When Hf2Nb2Zn (space group I4/mmm) is calculated with PBEsol+SOC, the plasma energy is 5.1 eV, the root mean square Fermi speed is 0.40 ×10⁶ m/s, the coupling weighted logarithmic mean phonon energy is 14 meV, the coupling weighted root mean square phonon energy is 16 meV, the lambda times mean square phonon energy is 220 meV² and the phonon energy below which half of lambda lies is 16 meV. We ran HSE on Au$_2$NiFeLa$_3$ (space group Cm, monoclinic) (remark: not the ground state; doubtful: the cells may be in different spin or electronic states, so their differences needn't come from the stated change) and found that its energy of mixing from La3Ni2Au2 and La3Fe2Au2 in the C2/m structure is -210.2 meV/atom. We ran r²SCAN on B$_4$TeO$_8$ (space group C2/c, monoclinic) and found that its energy above hull is 11 meV/atom, its cohesive energy is 6.02 eV/atom, its density is 4.41 g/cm³ and its formation energy with spin-orbit coupling is -2.184 eV/atom. When holes in MgSiAsP (space group I212121) is calculated with r2SCAN+SOC, the highest power factor over relaxation time (with a coefficient of at least 100 microvolt per K, 300 K) is 21 ×10¹⁰ W/(m K² s). We ran r²SCAN on Hf$_2$Se$_3$ (space group C2/m, monoclinic) and found that its wavelength (dip in reflectance) is 490 nm and its reflectance (dip in reflectance) is 21 %. When Pt$_6$ZrSc (space group P4/mmm, tetragonal) is calculated with r²SCAN, the permittivity at 633 nm (ε1) is 17 and the permittivity at 633 nm (ε2) is 39. When ZrRhMnO$_5$ (space group Cc, monoclinic) is calculated with r2SCAN+U, the largest atomic moment is 3.46 μB, the magnetisation is 0.51 T and the lead of parallel spins over the best other order is 2 meV per magnetic atom. When PtTaTi$_2$ (space group Ama2, orthorhombic) is calculated with r²SCAN, the net moment is 0.00 μB per atom. We ran r2SCAN+rVV10 with HSE06 band edges on an oxygen interstitial in shcherbinaite (V$_2$O$_5$) (growth conditions giving the lowest defect formation energy) (remark: further charges may be stable) and found that its formation energy with Fermi level in mid gap is 1.85 eV. We ran r2SCAN+rVV10 on Rh(001) on top of HfO$_2$(001) (baddeleyite type) (remark: this method failed a lab check: a work of adhesion's change between two substrates) and found that its work of separation is 1.75 J/m², its work of adhesion (at most twice the metal's surface energy) is 1.75 J/m² and its contact angle is 116 degrees. When GaCu$_2$OsSc$_4$ (space group R$\bar{3}$m, rhombohedral) is calculated with r²SCAN, the nearest neighbours (Sc–Os) is 2.73 Å, the nearest neighbours (Sc–Cu) is 2.76 Å and the nearest neighbours (Sc–Ga) is 2.85 Å. We ran G₀W₀@r2SCAN on AlGa$_3$Sm$_4$Sr$_4$O$_{16}$ (space group P4mm, tetragonal) (remark: 4f levels left out) and found that its computed band gap by G0W0 is 3.88 eV.